Simulation summary

Task: estimate the DFT-PBEsol result for ordered WSi1.5Ge0.5 in Amm2, orthorhombic (-1.2% uniaxial strain along [100]).
Answer: DOS within ~0.2 eV of E_F 0.120 states/eV per atom, strain-induced change in total energy 2.935 meV atom⁻¹ and stress along the uniaxial loading direction (positive for tension) -5.631 GPa

Task: estimate the DFT (r2SCAN) result for Mg3Pt4Al in P4/mmm.
Answer: cell volume per atom 15.2 Å³ per atom

Task: estimate the DFT (r2SCAN) result for BaSiH6 in R-3m, rhombohedral.
Answer: E(VB) − E(VB−1) 1.04 eV

Experimentally, BaAg2GeS4 (tetragonal, I-42m) has a band gap of 2.02 eV.
Task: estimate the hybrid DFT (HSE06) result for BaAg2GeS4 in I222.
Answer: calculated band-gap energy 1.67 eV

Q: What does DFT-PBEsol give for a (1 1 0) slab of Sc4ZrRh5 in P4/mmm, tetragonal (9.0 Å film)?
A: The work function φ is 4.08 eV.

Task: estimate the hybrid DFT (HSE06) result for MnSbO4 in Cmmm, orthorhombic.
Answer: calculated direct gap E_g^dir 3.45 eV and calculated energy gap including spin-orbit interaction 3.36 eV

Task: estimate the r2SCAN+rVV10 result for ZrCl3 in C2/m.
Answer: in-plane electron effective mass 2.2 m0, electron effective mass m_n* (density of states) 8.5 m0, conduction band effective density of states N_c at 300 K 6.2e+20 cm^-3, energy offset of the second conduction band from the first 0.34 eV, hole effective mass 3.4 m0 and in-plane m_h* 2.4 m0

Task: estimate the r2SCAN+rVV10 result for the (102) surface of InSnS2 in P4/mmm.
Answer: surface energy per unit area 0.22 J/m2

Task: estimate the r2SCAN+U result for NiCr(PO4)2 in P21/m, monoclinic.
Answer: K_0 57 GPa

Q: What does DFT (r2SCAN) give for K2SiAs2 in Ibam, orthorhombic?
A: The calculated direct gap E_g^dir is 1.66 eV.

Q: What does r2SCAN+U give for Gd2CuPo2O6(SO4)2 in P-1, triclinic?
A: The average QTAIM atomic volume of Gd is 14.5 Å3, the average QTAIM atomic volume of Cu is 9.0 Å3, the average QTAIM atomic volume of Po is 18.4 Å3, the average QTAIM atomic volume of S is 3.5 Å3 and the average QTAIM atomic volume of O is 14.6 Å3.

Q: What does r2SCAN+rVV10 give for C24H12Cl4O8S8 in C2/m?
A: The electron effective mass m_n* (density of states) is 1.9 m0, the conduction band effective density of states N_c at 300 K is 6.7e+19 cm^-3, the energy offset of the second conduction band from the first is 0.64 eV, the hole effective mass is 33 m0, the m_h* (DOS) is 12 m0 and the effective DOS N_v (T = 300 K) is 1.1e+21 cm^-3.

Task: estimate the DFT (r2SCAN) result for tetragonal perovskite TiSnO3.
Answer: electron effective mass m* 1.30 m0

Q: What does DFT (r2SCAN) give for Co5Al6 in Immm, orthorhombic?
A: The stabilisation energy of spiral magnetic order with respect to the lowest-energy collinear order is 0.0 meV per magnetic atom, the angle away from parallel or antiparallel alignment for the spiral's nearest rotating spins is 0.00 degrees and the spin-spiral twist rate q is 0 ° per nm.

Task: estimate the hybrid DFT (HSE06) result for Tl3VF6 in R-3m, rhombohedral.
Answer: ion-clamped dielectric constant 2.91, refractive index n 1.71, birefringence δ 0.045, electronic zero-frequency reflectivity R(0) 0.068 and electronic polarisability 18.0 Å³ per formula unit

Task: estimate the r2SCAN+rVV10 result for cubic GaN (100) covered by orthorhombic KAs (001).
Answer: W_sep 1.53 J/m2, minimum interfacial distance 2.47 angstrom and interfacial dipole -3.14 eV

Q: What does hybrid DFT (HSE06) give for δ-LiV2O5 in Cmcm, orthorhombic?
A: The calculated band-gap energy is 1.23 eV.

Q: What does DFT (r2SCAN) give for YNi2Ga2 in I4/mmm, tetragonal?
A: The hyperbolic bandwidth is 0.00 eV and the average interband ε₂ between 800 and 2500 nm is 33.

Q: What does DFT (r2SCAN) give for a neutral O vacancy in SrLa3Al4O12 in P4/mmm, tetragonal (O-rich)?
A: The defect formation energy is 0.25 eV.

Q: What does PET-OMat-S (machine-learned potential) give for Heusler Co2MnGa in Fm-3m (+4.5% uniaxial strain along [111])?
A: The strain-induced change in total energy is 20.73 meV atom⁻¹ and the stress along the uniaxial loading direction (positive for tension) is 11.87 GPa.

Task: estimate the DFT (r2SCAN) result for FeNi8B2 in C2/m, monoclinic.
Answer: maximum integrated spin magnetization within an atomic sphere 3.17 μ_B

Q: What does r2SCAN+rVV10 give for Y4BiSe3 in Cmmm, orthorhombic?
A: The plasma frequency is 3.56 eV, the root-mean-square Fermi velocity is 5.51 ×10⁵ m/s, the product of resistivity and mean free path is 22.5 ×10⁻¹⁶ Ω m², the plasma frequency along the direction where it is lowest is 3.23 eV, the plasma frequency along the direction where it is highest is 3.77 eV and the product of bulk resistivity and mean free path (ρ_0λ) along the optimal axis is 19.7 ×10⁻¹⁶ Ω m².

Task: estimate the DFT (r2SCAN) result for CuCdVO4 in Cmcm.
Answer: energy above hull (E_hull) 27 meV atom⁻¹, cohesive energy 4.79 eV atom⁻¹ and ρ_calc 5.53 g/cm³

Task: estimate the HSE06+SOC result for In4SiS4 in Cc, monoclinic.
Answer: intrinsic conductivity per unit relaxation time (σ/τ) along the best-conducting principal axis at T = 600 K 0.00016 ×10¹⁸ per Ω m s, intrinsic conductivity per unit relaxation time (σ/τ) along the best-conducting principal axis at T = 900 K 0.013 ×10¹⁸ per Ω m s, second-largest principal value of intrinsic σ/τ at 600 K 0.00010 ×10¹⁸ per Ω m s, second-largest principal value of intrinsic σ/τ at 900 K 0.0081 ×10¹⁸ per Ω m s, σ/τ (no doping, third principal direction, T = 600 K) 4.5e-05 ×10¹⁸ per Ω m s and σ/τ (no doping, third principal direction, T = 900 K) 0.0036 ×10¹⁸ per Ω m s

Task: estimate the r2SCAN with HSE06's shift result for glassy silicon aluminum oxynitride (Si0.69Al0.31O1.658N0.125) (remark: a learned potential made the glass).
Answer: calculated Tauc gap 6.319 eV and n(633 nm) 1.552

Task: estimate the DFT (LDA) result for Mg2Ti6Zn in I4/mmm, tetragonal.
Answer: calculated band-gap energy 0.00 eV

Task: estimate the DFT (r2SCAN) result for Sr2RhPdIn4 in Amm2, orthorhombic.
Answer: cell volume per atom 24.4 Å³ per atom

Q: What does PET-OMAD-S (machine-learned potential) give for PdCuZn in I4mm?
A: The cell volume per atom is 13.0 Å³ per atom.

Task: estimate the DFT (r2SCAN) result for Hf2BSe in R3m (on the lattice of Hf2CSe).
Answer: in-plane ρλ product 12.79 10⁻¹⁶ Ω m² and ρλ figure of merit for c-axis transport 36.57 10⁻¹⁶ Ω m²

In experiments on Mn2GeSe4 (orthorhombic), the density is 5.062 g/cm³ (X-ray density from lattice parameters).
Q: What does r2SCAN+rVV10 give for Mn2GeSe4 in I-42m, tetragonal?
A: The energy above hull (E_hull) is 23 meV atom⁻¹, the cohesive energy is 3.75 eV atom⁻¹ and the ρ_calc is 4.62 g/cm³.

Task: estimate the r2SCAN+SOC result for valence-band holes in Ag3(NO3)2(N3) in Cmc21, orthorhombic.
Answer: thermoelectric power at 600 K and a carrier density of 1e+18 cm⁻³ 763 μV/K, thermoelectric power at 600 K and a carrier density of 1e+19 cm⁻³ 564 μV/K, thermoelectric power at 600 K and a carrier density of 1e+20 cm⁻³ 366 μV/K and thermoelectric power at 600 K and a carrier density of 1e+21 cm⁻³ 169 μV/K

Q: What does r2SCAN+rVV10 give for Pm-3m ScPt3(110) on P6322 SrTa4O11(11-20) (remark: this method failed a lab check: work of separation)?
A: The W_sep is 1.65 J/m2.